Simulation summary

[WC] PtCuTe₄ (platinum copper telluride) (No. 10): unit cell volume (6 atoms) = 144.5 Å³
[SevenNet-l3i5 (machine-learned potential)] chalcopyrite GeMgSb₂: unit cell volume (Z = 4) = 525.8 Å³
[DFT-PBEsol] Au₃SSe₃V (No. 160): unit-cell volume (hexagonal axes) = 614.2 Å³, number of formula units Z = 3
[DFT (r2SCAN)] As₂P₃Rh₄Te₃ (No. 146): conventional cell volume (hexagonal axes) = 659.5 Å³, number of formula units Z = 3, volume per atom = 18.32 Å³
[DFT-PBE] Gd-Mg-Pd compound Gd₂MgPd₂ (No. 127): unit cell volume (10 atoms) = 230.8 Å³
[DFT-PBE] Hf₄CoSb₂ (hafnium cobalt antimonide) (No. 140): volume of the unit cell = 607.3 Å³, number of atoms in the cell = 28, volume per atom = 21.69 Å³
[WC] AlInP₂ (aluminum indium phosphide) (No. 115): cell volume V = 92.52 Å³, number of atoms in the cell = 4
[DFT (r2SCAN)] tetragonal yttrium digermanate: unit cell volume = 576.4 Å³, number of formula units Z = 4, volume per atom = 13.10 Å³
[DFT (r2SCAN)] Fe₄N₃ (iron nitride) (No. 166): cell volume V (hexagonal axes, Z = 3) = 226.2 Å³
[DFT (r2SCAN)] RbAuI₃ (rubidium gold iodide) (No. 12): unit cell volume (20 atoms) = 843.0 Å³
[rev-vdW-DF2] InGaSe₂ (indium gallium selenide) (No. 156): unit cell volume = 218.3 Å³, number of formula units Z = 2
[DFT (r2SCAN)] In₂Ga₄O₉ (indium gallium oxide) (No. 15): volume of the unit cell (Z = 4) = 638.4 Å³
[r2SCAN+SOC] Ta₄NbN₅ (tantalum niobium nitride) (No. 187): cell volume = 107.8 Å³, number of formula units Z = 1
[r2SCAN+rVV10] InScN₂ (indium scandium nitride) (No. 156): volume of the conventional unit cell = 223.6 Å³, number of formula units Z = 4, volume per atom = 13.97 Å³
[DFT (r2SCAN)] La-Sc-Al compound La₂ScAl₃ (No. 194): unit cell volume = 293.2 Å³, number of formula units Z = 2
[PET-MAD-S 1.6 (machine-learned potential)] GeSiTa₂Zr₂ (No. 63): cell volume = 442.7 Å³, number of atoms in the cell = 24
[DFT-PBEsol] hexagonal zinc monosulfide: unit cell volume = 77.00 Å³, number of formula units Z = 2
[EAM (force field)] W-Ni compound WNi (No. 63): conventional cell volume = 111.8 Å³, number of formula units Z = 4
[DFT (r2SCAN)] NaPb₂S₄Sb (No. 8): volume of the conventional unit cell (16 atoms) = 413.0 Å³
[DFT-PBE] Li6B2H (P-6m2): volume of the unit cell (9 atoms) = 125.5 Å³, volume per atom = 13.95 Å³
[mBEEF] BaHMgSb (No. 156): unit-cell volume (Z = 1) = 105.1 Å³, volume per atom = 26.29 Å³
[DFT (r2SCAN)] Cs₂NaP₇ (cesium sodium phosphide) (No. 8): unit cell volume = 600.6 Å³, number of formula units Z = 2
[PET-OMat-S (machine-learned potential)] Ti-Co-Al compound Ti₂CoAl₄ (No. 8): conventional cell volume (Z = 2) = 211.1 Å³
[DFT (LDA)] Ti-W compound TiW₃ (No. 225): unit-cell volume (Z = 4) = 242.3 Å³